Simulation summary

[LDA] Hf3N2 [C2/m]: cell volume V (Z = 2) = 132.2 Å³
[rev-vdW-DF2] CdGeBr4 [C2/m]: cell volume V (12 atoms) = 352.1 Å³, volume per atom = 29.34 Å³
[r2SCAN+rVV10] AgSn2SbTe4 [Cmmm]: cell volume V = 474.2 Å³, number of atoms in the cell = 16
[PET-MAD-S 1.6 (machine-learned potential)] 1T-PdTe2: cell volume V = 75.93 Å³, number of atoms in the cell = 3
[PBEsol] Ti3V2CN4 [R3m]: cell volume V (hexagonal axes) = 271.2 Å³, number of atoms in the cell = 30
[SCAN] Sr2Pb [Fm-3m]: cell volume V (Z = 4) = 517.5 Å³
[SG4] TiAuZnSn [Pmmm]: cell volume V = 68.16 Å³, number of atoms in the cell = 4
[PET-OMat-S (machine-learned potential)] Ag3Sn4 [P-3m1]: cell volume V (7 atoms) = 175.1 Å³, volume per atom = 25.02 Å³
[PBEsol] MnNi2 [P21/m]: cell volume V (6 atoms) = 64.58 Å³
[SevenNet-l3i5 (machine-learned potential)] NaYS2 [R-3m]: cell volume V (hexagonal axes, 12 atoms) = 276.4 Å³
[mBEEF] Hf2Cu2AlSiAs2 [P-4m2]: cell volume V (8 atoms) = 125.0 Å³
[PBEsol] Mg2AuRh [Fm-3m]: cell volume V (Z = 4) = 250.7 Å³
[SevenNet-0 (machine-learned potential)] CrB-type ScSi [Cmcm]: cell volume V (8 atoms) = 145.1 Å³, volume per atom = 18.14 Å³
[r2SCAN] Ca2LaCu4Si4 [Immm]: cell volume V (Z = 2) = 408.3 Å³
[PBEsol+D3(BJ)] zinc-blende AlP: cell volume V (Z = 4) = 162.1 Å³
[r2SCAN] Hg2SeTe [R-3m]: cell volume V (hexagonal axes) = 312.7 Å³, number of formula units Z = 3